First-principles data

IrRhZnGa (space group F-43m) was studied in optB86b-vdW, where its energy of formation equals -0.5 eV/atom.

TbPd2Ge (space group #62) was studied in r²SCAN, where its permittivity at 633 nm (ε1) equals 2.8 and its permittivity at 633 nm (ε2) equals 24.

Within HSE06, CaAu2F8 (space group #97) is found to have a calculated band gap of 4.2 eV.

LaRhBi2 (space group #139) was studied in r2SCAN+rVV10, where its plasma frequency equals 3.48 eV, its rms Fermi velocity equals 4.43 ×10⁵ m/s, its resistivity times mean free path equals 20.5 ×10⁻¹⁶ Ω m², its lowest plasma frequency equals 2.43 eV, its highest plasma frequency equals 3.91 eV and its resistivity times mean free path along best axis equals 16.8 ×10⁻¹⁶ Ω m².

Within LDA, VOBr2 (space group #71) (spins alternating (001) planes) is found to have a density of states within about 0.4 eV of the Fermi level of 0.401 states/eV per atom and a largest spin moment on one atom of 1.108 μB.

Within HSE06, BaAu2S2 (space group I41/amd) is found to have a net moment of 0.0 μB/atom.

Within r²SCAN, Rb2SeOF4 (space group #63) is found to have a field gradient Vzz (Se) of -51.6 ×10²¹ V/m², a field gradient's asymmetry (Se) of 0.01, a field gradient Vzz (O) of 14.6 ×10²¹ V/m², a field gradient's asymmetry (O) of 0.04, a quadrupole coupling size (O) of 9.04 MHz and a highest NQR line (O) of 2.71 MHz.

Within r²SCAN, Zr3Pt3As4 (space group #220) is found to have a bulk modulus of 153 GPa.

RaCaOsO6 (space group #149) was studied in r²SCAN, where its energy above hull equals 20 meV/atom, its cohesive energy equals 5.22 eV/atom, its density equals 5.94 g/cm³ and its formation energy with spin-orbit coupling equals -2.026 eV/atom.

Sc2CoZn (space group P4/mmm) was studied in r²SCAN, where its net moment equals 0.0 μB/atom.

Y4O4Te3 (space group Amm2) was studied in HSE06, where its calculated band gap equals 1.1 eV.

hexagonal K3Bi (space group #194) was studied in r2SCAN+rVV10, where its shear modulus equals 7.1 GPa, its Young's modulus equals 17.8 GPa, its Poisson ratio equals 0.26, its density equals 3.07 g/cm³, its hydrostatic bulk modulus equals 12.5 GPa and its universal anisotropy index equals 0.70. Measurements on it find a density of 2.98 g/cm³ (hexagonal, calculated (X-ray) density).

Within r2SCAN+U+rVV10, CuPtCl5 (space group #15) is found to have a resistivity times mean free path along worst axis of 499 ×10⁻¹⁶ Ω m².

C19H15ClN2O (space group #2) was studied in r2SCAN+rVV10, where its mean Bader basin volume (C) equals 10.6 Å³, its mean Bader basin volume (H) equals 5.9 Å³, its mean Bader basin volume (O) equals 16.2 Å³, its mean Bader basin volume (N) equals 15.5 Å³ and its mean Bader basin volume (Cl) equals 30.5 Å³.

Ca2MgAs2 (space group #36) was studied in r2SCAN+rVV10, where its rms displacement at 298 K (Ca, a) equals 0.099 Å, its rms displacement at 298 K (Ca, b) equals 0.109 Å, its rms displacement at 298 K (Ca, c) equals 0.115 Å, its rms displacement at 298 K (Mg, a) equals 0.090 Å, its rms displacement at 298 K (Mg, b) equals 0.099 Å and its rms displacement at 298 K (Mg, c) equals 0.109 Å.

C12H8N2O7S (space group Cc) was studied in r2SCAN+rVV10, where its electron mass (along b) equals 6.1 m_e and its electron mass (along a) equals 7.3 m_e.

Within r2SCAN+rVV10, SbAsTe3 (space group #12) is found to have a vibrational free energy (50 K) of 17 meV/atom, a vibrational free energy (100 K) of 8 meV/atom, a vibrational free energy (200 K) of -23 meV/atom, a vibrational free energy (298 K) of -66 meV/atom, a vibrational free energy (600 K) of -243 meV/atom and a vibrational free energy (1000 K) of -537 meV/atom.

CoNiAgCu (space group #25) was studied in HSE12s, where its net moment equals 0.9 μB/atom.

Within Boltzmann equation in r2SCAN, Lu3AlO6 (space group #148) is found to have a share of the lattice thermal conductivity that is tunnelling between modes at 300 K by the Boltzmann equation in r2SCAN of 3.56 %, a ratio of the best direction's lattice thermal conductivity to the worst's at 300 K by the Boltzmann equation in r2SCAN of 1.13, a lattice thermal conductivity in its worst direction at 300 K by the Boltzmann equation in r2SCAN of 10.62 W/(m K), a mean width of the phonons, as a share of their frequency, at 300 K by the Boltzmann equation in r2SCAN of 1.49 % and a mean lattice thermal conductivity in r2SCAN at 300 K of 11.52 W/(m K).

the InP–a-Ga2O3 interface was studied in r²SCAN (remark: a learned potential made the glass; this method failed its lab check), where its insulator density equals 4.987 g/cm³ and its insulator's optical permittivity equals 3.396.

Within r2SCAN+U, Be3Mn4Ge3O12Se (space group #218) is found to have a largest spin moment within a sphere of 4.10 μB, a mean spin splitting in the top 1 eV of filled states of 0.001 eV and a mean spin splitting in the bottom 1 eV of empty states of 0.00 eV.

Within r²SCAN, monoclinic Ce3Al is found to have a states at the Fermi level of 1.78 per eV per atom.

a Zr5Ru(110) slab (space group #123) (4.6 Å film) was studied in r²SCAN, where its density of states within about 0.2 eV of the Fermi level equals 1.165 states/eV per atom.

Within RPA+ on HSE06's orbitals, Cu interstitial migration in monoclinic ZrO2 (charge state +2, unpaired electrons: 1) (remark: In earlier runs, with structures that HSE06 relaxed itself, its barrier was 2.87 eV, so r2SCAN's may not suit this or the later methods; this method missed its lab check) is found to have a migration barrier (in all three dimensions) of 3.20 eV.

Within r²SCAN, Sb3Al on amorphous ZrO2 (remark: a learned potential made the glass) is found to have a work function of the parted electrode of 4.36 eV and a unrelaxed work of separation of 1.45 J/m².

Within r²SCAN, ordered Hf0.5Zr0.5O2 (space group #65) is found to have a compliances at 0 K (S11) of 2.58 1/TPa, a compliances at 0 K (S22) of 2.62 1/TPa, a compliances at 0 K (S33) of 2.67 1/TPa, a compliances at 0 K (S12) of 0.17 1/TPa, a compliances at 0 K (S13) of -0.88 1/TPa and a compliances at 0 K (S23) of -0.87 1/TPa.

SrZnF4 (space group #36) was studied in r2SCAN shifted to the HSE06 gap, where its refractive index at long wavelengths equals 1.48, its electronic permittivity equals 2.19, its refractive index at 589 nm equals 1.49, its birefringence at long wavelengths equals 0.016, its birefringence at 589 nm equals 0.016 and its Abbe number equals 98. In experiments on SrZnF4 (I41/a), the refractive index is 1.455 (at 589 nm).

Within r²SCAN, Pt7Cu (space group Fm-3m) (at 300 K) is found to have a median free path (heat carriers) of 11 nm, a median speed (heat carriers) of 1.7 km/s and a median lifetime (heat carriers) of 5.3 ps.

Within r2SCAN+rVV10, melt-quenched amorphous SiO0.18N1.21 (remark: a learned potential made the glass) is found to have a Cahill-Pohl minimum thermal conductivity at 300 K of 1.6 W/(m K), a Cahill-Pohl minimum thermal conductivity at high temperature of 2.4 W/(m K), a longitudinal speed of sound of 9.75 km/s and a transverse speed of sound of 5.65 km/s.

Fe7Sb10O18Br8 (space group #2) was studied in r2SCAN+U+rVV10, where its elastic constant (C44) equals 22.0 GPa, its elastic constant (C55) equals 23.8 GPa, its elastic constant (C66) equals 23.7 GPa, its elastic constant (C14) equals -11.1 GPa, its elastic constant (C15) equals -14.5 GPa and its elastic constant (C16) equals 5.5 GPa.

Within r2SCAN shifted to the HSE06 gap, YBiMoO6 (space group #163) is found to have a refractive index at long wavelengths of 2.50, an electronic permittivity of 6.24, a refractive index at 589 nm of 2.74, a birefringence at long wavelengths of 0.059, a birefringence at 589 nm of 0.043 and an onset of direct absorption at 1 per μm of 2.52 eV.

Within r²SCAN, LaTi2Ni2 (space group #139) is found to have a nearest neighbours (Ti–Ni) of 2.48 Å and a nearest neighbours (La–Ni) of 3.27 Å.